First-principles data

formula	space group	theory	remark	result
CaO5Pb2	No. 15	HSE	-	unit cell volume 496.7 Å³; number of formula units Z 4; volume per atom 15.52 Å³
MnRb2S8Zr3	No. 160	r2SCAN+rVV10	-	unit cell volume (hexagonal axes) 1168 Å³; number of formula units Z 3
CdO6TaV	No. 8	GGA-PBEsol	-	unit cell volume (Z = 2) 225.7 Å³
As4Ga5P	No. 44	GFN1-xTB (tight binding)	-	unit cell volume 473.7 Å³; number of atoms in the cell 20
AuGa3Ti12	No. 47	r²SCAN	-	unit cell volume (Z = 1) 260.2 Å³
Ge3Sr	No. 139	r²SCAN	-	unit cell volume 729.0 Å³; number of formula units Z 8
As3In4N	No. 156	r2SCAN+SOC	-	unit cell volume 200.1 Å³; number of atoms in the cell 8
CoP	Pnma	r²SCAN	-	unit cell volume 90.48 Å³; number of atoms in the cell 8; volume per atom 11.31 Å³
EuI4La	No. 15	r2SCAN+rVV10	-	unit cell volume (24 atoms) 916.6 Å³
triiron aluminide	No. 225	HSE	doubtful: the cells may be in different spin or electronic states, so their differences needn't come from the stated change	unit cell volume (16 atoms) 203.6 Å³
AgSScSe2Sr	No. 63	r2SCAN+D3(BJ)-ATM	-	unit cell volume 544.6 Å³; number of atoms in the cell 24
IrPtSi3	P-3m1	r²SCAN	-	unit cell volume 155.4 Å³; number of atoms in the cell 10
Ge3La3Sc	No. 15	r²SCAN	-	unit cell volume (28 atoms) 773.9 Å³; volume per atom 27.64 Å³
GeKNa3Nb2O12Te	No. 12	r²SCAN	-	unit cell volume 537.2 Å³; number of formula units Z 2
Ir3Sb2Ta3Zn	No. 44	HSE	-	unit cell volume 342.7 Å³; number of atoms in the cell 18
NSeTa	No. 166	rev-vdW-DF2	-	unit cell volume (hexagonal axes) 300.0 Å³; number of atoms in the cell 18
CHf2N3Nb2	No. 164	r²SCAN	-	unit cell volume (8 atoms) 90.62 Å³
PbSr4Tl3	No. 139	r²SCAN	-	unit cell volume (Z = 2) 544.2 Å³
WNi3	P63/mmc	r2SCAN+rVV10	-	unit cell volume 92.15 Å³; number of atoms in the cell 8
Al2BGaInP5	No. 160	GGA-PBEsol	-	unit cell volume (hexagonal axes, Z = 3) 585.8 Å³
LaGeAl	P63/mmc	r²SCAN	-	unit cell volume (Z = 2) 142.1 Å³
Al3La2Ru	No. 194	r²SCAN	-	unit cell volume (Z = 2) 253.9 Å³
AlHfNiPd	No. 186	AM05	-	unit cell volume (Z = 2) 122.0 Å³
Li4Cl3Br	Cmmm	vdW-DF2	-	unit cell volume 302.0 Å³; number of atoms in the cell 16